First-principles data

r2SCAN0 gives Sr6SnSiNF (space group No. 216) a unit cell volume of 1091 Å³ and a number of atoms in the cell of 40.
r2SCAN+rVV10 gives Ba5P2 (space group C2/c) a unit cell volume of 1116 Å³ and a number of formula units Z of 4.
PET-OMATPES (a learned potential that was trained on r2SCAN), at its own relaxed structure and not DFT's gives bismuthinite (Bi2S3) (space group Pnma) a unit cell volume of 515.6 Å³ and a number of formula units Z of 4.
SevenNet-l3i5 (machine-learned potential) predicts that Ag12In3Sn (space group No. 123) has a unit cell volume of 307.6 Å³ and a number of formula units Z of 1.
PBEsol gives tetragonal strontium carbide (space group No. 139) a unit cell volume of 110.5 Å³ and a number of formula units Z of 2.
r2SCAN gives Be3HgS4 (space group No. 65) a unit cell volume of 237.5 Å³ and a number of atoms in the cell of 16.
SevenNet-l3i5 (machine-learned potential) predicts that ZrFeS2 (space group Pmma) (remark: not the ground state) has a unit cell volume of 136.0 Å³ and a number of atoms in the cell of 8.
HSEsol gives In2Ga2AsSb3 (space group No. 115) a unit cell volume (8 atoms) of 234.9 Å³ and a volume per atom of 29.36 Å³.